DFT results

At the DFT (r2SCAN) level, BeP₂ (Pna2₁, No. 33) shows a formation energy per atom of -0.4 eV atom⁻¹.

At the r2SCAN with HSE06 band edges level, a missing Mg atom in GaMg₂SbN₄ (Pmn2₁, No. 31) (μi fixed by the host's decomposition phases) (remark: further charges may be stable) shows a ΔEf(q = +2) with the Fermi energy at the VBM of 2.91 eV, a ΔEf(q = +1) with the Fermi energy at the VBM of 4.50 eV, a ΔEf(q = 0) with the Fermi energy at the VBM of 5.70 eV, a ΔEf(q = -1) with the Fermi energy at the VBM of 6.85 eV and a ΔEf(q = -2) with the Fermi energy at the VBM of 8.77 eV.

At the CCSD(T) embedded in RPA+ level, Fe interstitial migration in zircon-type ZrSiO₄ (neutral, unpaired electrons: 2) (remark: The program warned of embedding_open_shell_cut and embedding_orbital_count_uncertain; this method missed its lab check) shows a diffusion barrier along [0 0 1] of 0.39 eV.

According to DFT (r2SCAN), TcCsO₄ (Pnma, No. 62) has an average QTAIM charge of Cs of 0.93 e, an average QTAIM charge of Tc of 2.59 e and an average QTAIM charge of O of -0.88 e.